Computed values

Sc3B4Br (P-6m2) was studied in r2SCAN, where its magnetic moment per formula unit equals 0.00 μB.
Within r2SCAN+rVV10, CsBiTiS4 (cesium bismuth titanium sulfide) (P2_1) is found to have a magnetic moment per formula unit of 0.00 μB.
Within r2SCAN, Sr2Pd2In (C2/c) is found to have a magnetic moment per formula unit of 0.00 μB.
beta-manganese(IV) oxide (P4_2/mnm) was studied in r2SCANh, where its magnetic moment per formula unit equals 0.00 μB.
Within r2SCAN+rVV10, orthorhombic Y2TiO5 (Pnma) is found to have a magnetic moment per formula unit of 0.00 μB.
intermetallic Ba8Sr4Au3 (P-3m1) was studied in r2SCAN, where its magnetic moment per formula unit equals 1.82 μB.
Within r2SCAN, CsFeMoO5 (cesium iron molybdenum oxide) (P2_1) is found to have a magnetic moment per formula unit of 0.00 μB.
Within PBE, NdPtSb (neodymium platinum antimonide) (P6_3mc) (remark: 4f moments left out) is found to have a magnetic moment per formula unit of 0.00 μB.